First-principles data

stannite CdCu₂GeTe₄, hydrogen interstitial, in the growth that favours it most | r²SCAN+rVV10 with HSE06 band edges | formation energy (E_F = E_g/2): 1.74 eV